KGdSn2O6 in P4/mmm | DFT-PBE (remark: another spin order may be lower) | magnetic moment per formula unit: 7.0 μB
Ga<sub>2</sub>Fe<sub>6</sub>C in P4/mmm, No. 123 | DFT-r2SCAN | magnetic moment per formula unit: 5.52 μB
FeMnP<sub>2</sub>O<sub>6</sub> in Cm, No. 8 | DFT-PBE (remark: another spin order may be lower) | magnetic moment per formula unit: 9.26 μB
Nb10Ge6B in P-31m | DFT-r2SCAN | magnetic moment per formula unit: 0.00 μB
IrReB<sub>4</sub> in P-6m2, No. 187 | DFT-r2SCAN | magnetic moment per formula unit: 0.00 μB
Nb<sub>2</sub>TaMnS<sub>6</sub> in Cmcm, No. 63 | r2SCAN+rVV10 | magnetic moment per formula unit: 0.00 μB
B2 YIr in Pm-3m | r2SCAN0 (remark: in its own antiferromagnetic order) | magnetic moment per formula unit: 0.00 μB
hexagonal delafossite ScCuO<sub>2</sub> | DFT-r2SCAN | magnetic moment per formula unit: 0.00 μB
FeGeO<sub>3</sub> in C2/c, No. 15 | DFT-r2SCAN (remark: other calculations of this phase find no net moment) | magnetic moment per formula unit: 4.01 μB
Fe<sub>5</sub>Bi<sub>3</sub>O<sub>12</sub> garnet | r2SCAN+rVV10 | magnetic moment per formula unit: 5.0 μB
LiInO2 in I41/amd | DFT-PBE | magnetic moment per formula unit: 0.00 μB
GdVO4 in I41/amd | r2SCAN+rVV10 (remark: in its own antiferromagnetic order) | magnetic moment per formula unit: 0.00 μB
Cr<sub>2</sub>RuO<sub>6</sub> in P4<sub>2</sub>/mnm, No. 136 | PBE+U | magnetic moment per formula unit: 0.00 μB
MoCu<sub>7</sub>Tl<sub>23</sub>NaBr<sub>48</sub> in P-1, No. 2 | r2SCAN+U+rVV10 (remark: the magnetic order is undecided) | magnetic moment per formula unit: 3.00 μB
NiGeTeO<sub>6</sub> in P4<sub>2</sub>nm, No. 102 | DFT-HSE06 | magnetic moment per formula unit: 0.00 μB
TaPtSi in Pnma | DFT-r2SCAN | magnetic moment per formula unit: 0.00 μB
TiHfC<sub>2</sub> in P4/mmm, No. 123 | DFT-r2SCAN | magnetic moment per formula unit: 0.00 μB
CsK2CuF6 in P21/c | DFT-r2SCAN | magnetic moment per formula unit: 0.00 μB
Cu<sub>2</sub>TiF<sub>8</sub> in P-3m1, No. 164 | DFT-r2SCAN (remark: another spin order may be lower) | magnetic moment per formula unit: 2.00 μB
GdTe<sub>2</sub>O<sub>5</sub>Cl in P4/mmm, No. 123 | r2SCAN+rVV10 | magnetic moment per formula unit: 0.00 μB
Lu3Mg2GaHf2O12 in I41/acd | DFT-r2SCAN | magnetic moment per formula unit: 0.00 μB
YFeB<sub>2</sub>O<sub>6</sub> in R32, No. 155 | r2SCAN+U | magnetic moment per formula unit: 0.00 μB
TlDy in Pm-3m, No. 221 | DFT-PBEsol (remark: other calculations of this phase find no net moment) | magnetic moment per formula unit: 4.62 μB
In<sub>3</sub>NiCa in Pnma, No. 62 | DFT-r2SCAN | magnetic moment per formula unit: 0.00 μB